DFT results

Task: estimate the r2SCAN meta-GGA result for SrAu2InGa in P4/nmm.
Answer: per-atom electron population of the occupied Ga(4s) states 1.4, centre of gravity of the occupied Ga 4s states with respect to the Fermi energy -6.24 eV, per-atom electron population of the occupied Ga(4p) states 2.4 and centre of gravity of the occupied Ga 4p states with respect to the Fermi energy -2.97 eV